According to r2SCAN, tetragonal WTa5 (#123) has an energy above hull of 14 meV/atom, a cohesive energy of 7.99 eV/atom, a states at Fermi level of 1.02 per eV per atom, an unenhanced Sommerfeld coefficient of 14.46 mJ/(mol K²), a density of 17.08 g/cm³ and a formation energy with spin-orbit coupling of -0.031 eV/atom.
At the PBEsol+DMFT level, Zr4FePdP2 (Pm) shows an electronic heat capacity coefficient γ of 17.960 mJ/(mol K²).
According to r2SCAN, tetragonal IrCoCr2 (#123) has an energy above hull of 105 meV/atom, a cohesive energy of 4.73 eV/atom, a states at Fermi level of 0.98 per eV per atom, an unenhanced Sommerfeld coefficient of 9.28 mJ/(mol K²), a density of 11.61 g/cm³ and a formation energy with spin-orbit coupling of -0.024 eV/atom.
According to r2SCAN+rVV10, antiperovskite BiSr3N has an isochoric heat capacity (50 K) of 56.0 J/(mol K), an isochoric heat capacity (100 K) of 88.5 J/(mol K), an isochoric heat capacity (200 K) of 111.0 J/(mol K), an isochoric heat capacity (298 K) of 118.0 J/(mol K), an isochoric heat capacity (600 K) of 123.0 J/(mol K) and an isochoric heat capacity (1000 K) of 124.0 J/(mol K).
At the r2SCAN level, Heusler GaMnRu2 (#225) shows an isochoric heat capacity (50 K) of 16.4 J/(mol K), an isochoric heat capacity (100 K) of 53.6 J/(mol K), an isochoric heat capacity (200 K) of 83.6 J/(mol K), an isochoric heat capacity (298 K) of 92.0 J/(mol K), an isochoric heat capacity (600 K) of 97.6 J/(mol K) and an isochoric heat capacity (1000 K) of 99.2 J/(mol K).
At the r2SCAN level, tetragonal RhTaTi2 (#123) shows an energy above hull of 43 meV/atom, a cohesive energy of 6.15 eV/atom, a states at Fermi level of 0.85 per eV per atom, an unenhanced Sommerfeld coefficient of 8.04 mJ/(mol K²), a density of 9.85 g/cm³ and a formation energy with spin-orbit coupling of -0.463 eV/atom.
At the r2SCAN+rVV10 level, amorphous Na–O–Si (13.3 at.% Na, 60 at.% O and 26.7 at.% Si) (remark: a learned potential made the glass) shows a vibrational entropy at 300 K of 2.04 k_B per atom and a zero-point energy of 92.4 meV/atom.
At the PBEsol+DMFT level, tetragonal PdTa (#123) shows an electronic heat capacity coefficient γ of 3.720 mJ/(mol K²).